Simulation summary

## lanarkite-type Pb2MoO5(0 0 1) slab, O termination above Mo
r2SCAN results
surface LUMO depth below the bulk conduction band minimum: 0.10 eV
azimuthally averaged tensile surface stress: 0.2 N/m

## lithium strontium antimonide LiSrSb (Pnma, orthorhombic), (1 0 0) facet, half a plane of Sr termination above Li, Sb, Sb, Li, 2 Sr and Li
r2SCAN+rVV10 results
remark: The ionisation energy lies outside the usual range, so it may be wrong
surface LUMO depth below the bulk conduction band minimum: 0.53 eV
azimuthally averaged tensile surface stress: 0.1 N/m

## calcium manganese nitride Ca3MnN3 (Cmcm, orthorhombic), (0 0 1) facet, Ca3MnN3 termination above Ca3MnN3
r2SCAN results
surface LUMO depth below the bulk conduction band minimum: 0.25 eV
azimuthally averaged tensile surface stress: 1.1 N/m